DFT results

a film of Pm-3m Ni3Si(110) on F-43m AlAs(110) was studied in r2SCAN+rVV10 with HSE06 band edges (remark: this method failed a lab check: a barrier's change between two metals on one substrate), where its n-SBH equals 1.07 eV and its p-SBH equals 0.91 eV.

Within r2SCAN with HSE06 band edges, CaBi2/diamond(001) (remark: this method failed its lab check) is found to have an n-SBH of 4.25 eV and a p-SBH of 1.05 eV.